ordered MgSn$_{0.5}$Ge$_{0.5}$P$_{2}$ [No. 82], tin vacancy defect by r²SCAN with HSE06 band edges (remark: further charges may be stable) → transition level ε(2+/+) measured from the VBM 0.66 eV, transition level ε(2+/+) measured down from the CBM 1.61 eV, transition level ε(+/0) measured from the VBM 0.76 eV, transition level ε(+/0) measured down from the CBM 1.51 eV, transition level ε(0/2-) measured from the VBM 1.93 eV, transition level ε(0/2-) measured down from the CBM 0.34 eV